Calculated properties

formula  symmetry  case  method  remark  result
Ca2MgSe3  Cc, monoclinic  -  rMS-RPBEl  -  mean electron mass 0.31 m_e
C2H6KN4O4P  Fdd2  -  r2SCAN and r2SCAN+rVV10  -  largest Pockels coefficient 1.55 pm/V; largest n3r 6.38 pm/V; largest n3r over the permittivity along the field 1.25 pm/V
V12Au3Al  Pmmm  -  DFT-r2SCAN  -  mean Bader basin volume (V) 12.2 Å³; mean Bader basin volume (Au) 22.8 Å³; mean Bader basin volume (Al) 15.1 Å³
BaCo(PO4)2  R-3, rhombohedral  -  DFT-HSE06  -  calculated band gap 2.50 eV
K2CdI2Br2  Ama2, orthorhombic  -  r2SCAN+rVV10  -  energy above hull 11 meV/atom; cohesive energy 2.72 eV/atom; density 3.85 g/cm³; formation energy with spin-orbit coupling -1.417 eV/atom
LaZnIn  P63/mmc  -  DFT-r2SCAN  -  mean spins with what they induce (La) 0.11 μB
amorphous Si87Ca13 oxynitride with 43% N  -  -  r2SCAN+rVV10  a learned potential made the glass  density 2.72 g/cm³
InGa3Se4  P63mc  -  r2SCAN+rVV10  -  highest phonon frequency 303 cm-1; mean phonon frequency 154 cm-1; Debye temperature of the mean phonon frequency 295 K; widest phonon gap 19 cm-1; zero point energy 28.6 meV/atom; isochoric specific heat at 298 K 0.295 J/(g K)
MgZn4SeTe4  Imm2, orthorhombic  -2.4% uniaxial strain parallel to [001]  DFT (LDA)  -  volume 27.0 Å³/atom
CoRh6Zn  C2/m, monoclinic  -  DFT-r2SCAN  -  quadrupole coupling size (Zn) 0.461 MHz; highest NQR line (Zn) 0.124 MHz
Ni3SnN  Pm-3m, cubic  biaxially strained by +3% in the (111) plane  HISS  -  volume 11.5 Å³/atom
Sr2Cu4Ga3Al  P-4m2, tetragonal  -  DFT-r2SCAN  -  width of hyperbolic range 0.00 eV; mean interband ε2 from 800 to 2500 nm 33
Ca2NiTiO6  R-3  -  r2SCAN+U shifted to the HSE06 gap  -  calculated onset above band gap 0.16 eV; onset of direct absorption at 10 per μm 2.34 eV; direct absorption at 589 nm 0.044 per μm; efficiency of an ideal solar cell 0.5 μm thick by direct absorption 17.5 %
FeCoNi3  Cm  -  DFT-r2SCAN  -  mean distance from Fe to its 12 nearest neighbours 2.489 Å; mean distance from Co to its 12 nearest neighbours 2.483 Å
Au5Al3  P4/mmm, tetragonal  -  DFT-HSE06  -  energy of formation -0.33 eV/atom
BiZnInF6  P312  -  DFT-r2SCAN  -  quadrupole coupling size (Zn) 2.34 MHz; highest NQR line (Zn) 0.701 MHz; field gradient Vzz (In) -0.72 ×10²¹ V/m²; field gradient's asymmetry (In) 0.00; quadrupole coupling size (In) 13.5 MHz; highest NQR line (In) 2.25 MHz
CaZrP2  -  (11-20)-cut slab, about 9 Å thick, orientation given in the ordered crystal's axes, with barium in place of the outermost calcium  DFT-PBEsol  -  mean distance to the nearest neighbour 2.636 Å; height between the outermost atoms 8.768 Å; distance from a replaced site to the nearest atom of the rest of the film 3.050 Å
BaCa3Pd  -  (10-10)-cut slab, about 14 Å thick, orientation given in the ordered crystal's axes, with europium in place of the outermost barium  DFT-HSE06  -  work function 2.74 eV
KNa2RhH6  P-3m1, trigonal  -  DFT-r2SCAN  -  distance to the next valence band 0.00 eV
NbRuPt  Cmcm, orthorhombic  -  DFT-r2SCAN  -  permittivity at 633 nm (ε1) 0.35; permittivity at 633 nm (ε2) 36
Ca3Ni6PdB2  R-3m, rhombohedral  -  DFT-r2SCAN  -  resistivity rise at 300 K 0.41 % per K; resistivity at 77 K 2.3 μΩ cm; resistivity of 8nm wire along best of three axes at 300 K 33 μΩ cm; current weighted mean free path at 300 K 18 nm; Drude lifetime at 300 K 39 fs; electronic thermal conductivity by Wiedemann Franz at 300 K 39 W/(m K)
ZrPd6Sn  P4/mmm, tetragonal  -  DFT-r2SCAN  -  electrons per atom (filled shells, Sn 5p) 2.5; band centre from the Fermi level (filled shells, Sn 5p) -4.44 eV
CoMoTeO6  P21212  at 300 K  r2SCAN+U+rVV10  -  lattice thermal conductivity (b) 3.5 W/(m K)
Ta8W2Ru  C2/m, monoclinic  -  DFT-r2SCAN  -  calculated band gap with spin-orbit coupling 0.00 eV